Computed values

Compound & Symmetry & System & Method & Remark & Magnetic moment [Bohr magnetons per atom] \\
\hline
hafnium iron nitride Hf2FeN & R-3m & - & hybrid DFT (HSE06) & - & 0.39 \\
K2HfF6 & C2/c & - & r²SCAN+rVV10 & - & 0.00 \\
intermetallic ZrFePd2 & I4/mmm & - & hybrid DFT (HSE06) & - & 0.77 \\
C16H8Cl2N6NiO4 & P-1 & - & r²SCAN+rVV10 & - & 0.05 \\
manganese zinc arsenide MnZn2As2 & P42/nmc & - & DFT (r2SCAN) & - & 0.00 \\
Cs4SnGe8 & Cm & - & DFT (r2SCAN) & - & 0.00 \\
barium molybdenum oxide BaMo2O4 & Imma & - & hybrid DFT (HSE06) & - & 0.00 \\
intermetallic CaLa2Zn & P4mm & - & DFT (r2SCAN) & - & 0.18 \\
orthorhombic BaPbO3 & - & - & B3LYP & - & 0.00 \\
intermetallic NbCoNiAl & F-43m & uniaxial strain ∥ [111]: +2%, transverse dimensions constant & hybrid DFT (HSE06) & - & 0.63 \\
intermetallic LaMnPb & P4/nmm & - & DFT-PBEsol & not the ground state & 1.25 \\
La2Mn2CGe2 & C2/m & (0 1 0)-oriented surface, 6.1 Å thick layer & hybrid DFT (HSE06) & - & 1.05 \\
Cu2ZnSiTe2S2 & P1 & - & r²SCAN+rVV10 & - & 0.00 \\
europium lutetium telluride EuLu2Te4 & P2/m & - & r²SCAN+rVV10 & - & 1.00 \\
hafnium zirconium nitride Hf2Zr7N10 & R-3m & - & DFT (r2SCAN) & - & 0.00 \\
Sr3GeO4(O2) & Pbcn & - & DFT (r2SCAN) & - & 0.00 \\